Computed values

| formula | symmetry | functional | Curie temperature [K] | mean field temperature [K] | Curie Weiss temperature [K] | magnon bandwidth [meV] |
|---|---|---|---|---|---|---|
| Ti3V2As3 | P6_3/mcm | DFT (r2SCAN) | 53 | 62 | 62 | 282 |